Simulation summary

TiTaSi4 [F222] / PET-OMat-S (machine-learned potential) / unit cell volume (Z = 4): 346.7 Å³
As4 Hf3 Pd4 [Pm] / DFT-r2SCAN / unit cell volume: 197.4 Å³ / number of formula units Z: 1
Ge6 La2 Ni1 Rh1 [Amm2] / DFT-PBEsol / unit cell volume (Z = 2): 377.0 Å³
Ca3 Cu5 Ni3 Sn4 [P63mc] / DFT-PBE / unit cell volume (Z = 2): 549.3 Å³
Fe3 O10 P2 Zn1 [C2] / r2SCAN+U / unit cell volume (64 atoms): 714.2 Å³
B1 Lu2 Pt6 [Fm-3m] / DFT-r2SCAN / unit cell volume: 572.0 Å³ / number of formula units Z: 4
Cu3 Ga1 Te4 [R3m] / r2SCAN+rVV10 / unit cell volume (hexagonal axes): 617.3 Å³ / number of atoms in the cell: 24 / volume per atom: 25.72 Å³
WICl3 [C2/m] / r2SCAN+U+rVV10 / unit cell volume (20 atoms): 568.4 Å³
As1 Na1 Sr1 [P-62m] / DFT-PBE / unit cell volume (9 atoms): 248.0 Å³
Cd1 Mg4 O6 Zn1 [C2] / DFT-HSE06 / unit cell volume (Z = 2): 241.9 Å³ / volume per atom: 10.08 Å³
full-Heusler TiFe2Sn / PET-OMat-S (machine-learned potential) / unit cell volume (16 atoms): 220.8 Å³ / volume per atom: 13.80 Å³
Ga2NAs [P3m1] / DFT (LDA) / unit cell volume: 195.6 Å³ / number of atoms in the cell: 12